compound	symmetry	system	functional	remark	result
orthorhombic hydrogen selenide (H$_{2}$Se)	Pbcm	-	r2SCAN+rVV10	-	effective mass of electrons 0.40 m0
Mg4Hg2Si	P4/mmm	-	r²SCAN	-	heat of formation -0.16 eV/atom
monoclinic CsRb$_{3}$Pd$_{2}$Te$_{4}$	C2	-	PBEsol	doubtful	relative permittivity ε$_{r}$ (electronic contribution, averaged over directions) 7.575; mean long-wavelength refractive index 2.752
Hf$_{0.5}$Nb$_{0.5}$O$_{1.37}$N$_{0.59}$/GaN insulator-semiconductor interface	-	-	r2SCAN with hybrid band edges	a learned potential made the glass; this method failed a lab check: barrier for electrons	barrier height for electrons going from GaN to Hf$_{0.5}$Nb$_{0.5}$O$_{1.37}$N$_{0.59}$ 0.369 eV
rhombohedral CaB$_{2}$SiO$_{6}$	R-3	(11-20)-plane biaxial strain: -1%	LDA	-	calculated minimum direct energy gap 5.835 eV
Hf2V4Zn3C3	C2/c	-	r²SCAN	-	density of states at the Fermi energy including spin-orbit interaction 0.44 per eV per atom; cohesive energy E$_{c}$ including the spin-orbit interaction 5.42 eV/atom
orthorhombic lanthanum fluorosulfide (LaSF)	Pnma	-	r²SCAN	-	c-axis electron effective mass 1.4 m0; electron m* (∥ b) 1.8 m0; electron effective mass along a 2.7 m0
cubic In$_{3}$AlP$_{4}$	P-43m	absolute temperature 600 K	r²SCAN	-	frequency at 50% cumulative lattice thermal conductivity 49 cm^-1; frequency at 90% cumulative lattice thermal conductivity 76 cm^-1
W3CrB2	Fmm2	-	r²SCAN	-	ε$_{1}$ at 633 nm 4.1; imaginary part of the dielectric function at 633 nm 26
triclinic C$_{18}$H$_{14}$N$_{4}$	P-1	-	r2SCAN+rVV10	-	mean net atomic charge of C from Bader analysis 0.23 e; mean net atomic charge of H from Bader analysis 0.07 e; mean net atomic charge of N from Bader analysis -1.27 e
BaSe(100)/monoclinic HfO$_{2}$(11-1) stack	-	-	r2SCAN+rVV10 with HSE06 band edges	-	barrier height for holes going from BaSe to HfO$_{2}$ 2.40 eV; barrier height for electrons going from HfO$_{2}$ to BaSe -0.600 eV
rhombohedral Sc$_{4}$RuCu$_{2}$Ga	R-3m	-	r²SCAN	-	atomic volume 17.3 Å³ per atom
hexagonal Zr$_{5}$Sb$_{3}$S	P6$_{3}$/mcm	-	r²SCAN	-	interband imaginary permittivity ε″ at 3 eV 12; interband imaginary permittivity ε″ at 5 eV 12
hexagonal titanium (Ti)	P6/mmm	ε_[0001] = +0.75%, uniaxial	MEAM (force field)	-	energy difference ΔE with respect to the unstrained lattice 0.525 meV atom⁻¹; tension-positive uniaxial stress 1.270 GPa
trigonal K$_{3}$V$_{3}$O$_{8}$	P-3m1	-	r2SCAN+DMFT at 600 K with no U on the anions	-	DMFT absorption onset (α = 5 μm⁻¹) in the insulating state 2.2 eV; DMFT solar absorptance of a 200 nm film 42.1 %; α(633 nm) from DMFT 2.0 per μm
monoclinic barium titanium sulfide (BaTiS$_{3}$)	P2$_{1}$/m	-	r2SCAN+rVV10	-	ΔE(VB1–VB2) 0.19 eV
Al4SnSe7	Pc	In on Sn's site	r2SCAN+rVV10 with HSE06 band edges	-	zero-phonon line (ZPL) for electron capture at q = 0 2.06 eV; lattice relaxation energy for electron capture by the 0 charge state 0.83 eV; average vibrational quantum for electron capture by a centre of charge 0 18 meV; lower-bound estimate of the Huang–Rhys parameter S for electron trapping in charge state 0 47.1; configuration-coordinate crossing-point barrier for electron capture by the 0 charge state 0.46 eV; peak photon energy emitted if electron capture by the 0 charge state is radiative 1.23 eV
monoclinic Cs$_{3}$KNp$_{2}$Te$_{6}$	C2/m	-	HSE06	-	calculated direct gap E$_{g}$^dir 1.69 eV
triclinic Cd$_{6}$Si$_{6}$O$_{17}$(OH)$_{2}$	P-1	-	r²SCAN	-	atomic volume 12.9 Å³ per atom
titanite-type CaGe2O5	C2/c	Mn on Ge's site, site 4e at 0 0.69 0.25	r2SCAN with HSE06 band edges	-	number of singly occupied orbitals in the +2 charge state 1; number of singly occupied orbitals in the +1 charge state 2; number of singly occupied orbitals in the 0 charge state 3; number of singly occupied orbitals in the -1 charge state 4; number of singly occupied orbitals in the -2 charge state 5
orthorhombic Ba$_{2}$CdBi$_{2}$	Cmc2$_{1}$	-	r²SCAN	-	effective mass of electrons 0.07 m0
tetragonal W$_{2}$Mn$_{2}$Fe$_{2}$GaAl	P-4m2	-	r²SCAN	-	perceptual lightness L* 78; CIELAB a* 2; b* value 3; C* (CIELAB color) 3
orthorhombic C$_{7}$BrF$_{4}$N	Pna2$_{1}$	under an applied pressure of 2 GPa	LDA	-	directional harmonic mean hole mass ⟨1/m$_{h}$*⟩⁻¹ 2.454 m0
orthorhombic C$_{8}$H$_{6}$Cl$_{2}$O$_{4}$	Pnma	carbon vacancy, position 8d, fractional coordinates 0.01, 0.59, 0.71, host decomposition products as chemical reservoirs	r2SCAN+rVV10 with HSE06 band edges	-	defect formation energy ΔH$_{D}$,q (q = 0, E$_{F}$ = E$_{V}$) -0.02 eV